compound; space group; theory; result
intermetallic RuCu; #166; PBEsol; cell volume (hexagonal axes, 6 atoms) 75.70 Å³
Cu3GeO4; #121; r2SCAN; "cell volume 186.5 Å³; number of atoms in the cell 16; volume per atom 11.66 Å³"
SnH2 (tin hydride); #225; PBEsol; "cell volume 146.7 Å³; number of atoms in the cell 12"
Cs2ZnSnCl6 (cesium zinc tin chloride); #225; PET-MAD-S 1.6 (machine-learned potential); "cell volume 1175 Å³; number of formula units Z 4; volume per atom 29.38 Å³"
TiCo5; F-43m; MACE-MPA-0 (machine-learned potential); cell volume (24 atoms) 287.1 Å³
SnGeSSe3; #156; r2SCAN+D3(BJ); "cell volume 142.6 Å³; number of atoms in the cell 6"
RhSb2; P21/c; r2SCAN; "cell volume (Z = 4) 266.4 Å³; volume per atom 22.20 Å³"
KNaB2Te2O10; Pna21; r2SCAN; "cell volume 752.6 Å³; number of formula units Z 4"
Sc4SiGeTe2; #10; r2SCAN-L; "cell volume 185.0 Å³; number of atoms in the cell 8"
LiYCd2Te4; P3m1; r2SCAN+rVV10; cell volume (Z = 1) 266.2 Å³
CsCl-type AgY; -; HSEsol; cell volume (Z = 1) 46.70 Å³
C11H15N3O4S; P-1; r2SCAN+rVV10; cell volume (68 atoms) 631.7 Å³
Ag3GeS4; #121; SOGGA; cell volume (Z = 2) 340.2 Å³
stannite SnZnAg2Te4; -; MS-PBEl; "cell volume 513.4 Å³; number of formula units Z 2"
Mg4Au3Al; R-3m; MS-PBEl; cell volume (hexagonal axes, Z = 3) 429.9 Å³
YGaInN3; P3m1; r2SCAN+rVV10; cell volume (Z = 1) 72.68 Å³
zinc tungstate (ZnWO4); #227; HSE06; "cell volume (48 atoms) 642.2 Å³; volume per atom 13.38 Å³"
intermetallic Ag5Pd; #155; HSE03; "cell volume (hexagonal axes, Z = 3) 310.5 Å³; volume per atom 17.25 Å³"
KPtCl6 (potassium platinum chloride); #15; r2SCAN+rVV10; cell volume (Z = 4) 759.4 Å³
B20 osmium monosilicide; -; r2SCAN; "cell volume 107.8 Å³; number of formula units Z 4"
InCu7O4 (indium copper oxide); #10; PW91; "cell volume 172.9 Å³; number of formula units Z 1"
Rb5CuSb2 (rubidium copper antimonide); #166; r2SCAN; "cell volume (hexagonal axes) 962.1 Å³; number of formula units Z 3; volume per atom 40.09 Å³"
LaCaPTe; #160; PBEsol; "cell volume (hexagonal axes) 346.9 Å³; number of atoms in the cell 12"
Ce2PuTaN5; Cmc21; r2SCAN; "cell volume 524.9 Å³; number of formula units Z 4"
CuNiS2; P3m1; r2SCAN+rVV10; "cell volume 60.88 Å³; number of formula units Z 1"
Na4V2P3O12; #9; r2SCAN+U; "cell volume 983.6 Å³; number of atoms in the cell 84"
Li7BiTe2 (lithium bismuth telluride); #139; r2SCAN+rVV10; "cell volume (20 atoms) 422.0 Å³; volume per atom 21.10 Å³"
HfSnC2 (hafnium tin carbide); #115; vdW-DF-cx; "cell volume (Z = 1) 64.97 Å³; volume per atom 16.24 Å³"
Mo2TiHfCN3; #156; PBE; "cell volume 85.36 Å³; number of formula units Z 1; volume per atom 10.67 Å³"
metaboric acid (HBO2); #9; r2SCAN+D4; "cell volume 108.6 Å³; number of atoms in the cell 16"
NiAs-type scandium monotelluride; -; PBEsol; cell volume (Z = 2) 98.44 Å³
lutetium titanate (Lu2Ti2O7); #12; PET-OMat-S (machine-learned potential); "cell volume (Z = 2) 316.2 Å³; volume per atom 14.37 Å³"